Simulation summary

When cubic ScZrPt2 [Fm-3m, #225] is calculated with DFT (PBE), the unit cell volume is 295.8 Å³ and the number of formula units Z is 4.
We ran SevenNet-0 (machine-learned potential) on tetragonal Sr2ZrTiO6 [I4/m, #87] and found that its unit cell volume is 266.1 Å³, its number of formula units Z is 2 and its volume per atom is 13.30 Å³.